Computed values

At the DFT (r2SCAN) level, Ag2Zn9Al (P4/mmm) shows a states at the Fermi level of 0.27 per eV per atom.